Ag$_2$Ga (Cmcm)
functional: DFT-r2SCAN
volume of the unit cell: 202.8 Å³
number of formula units Z: 4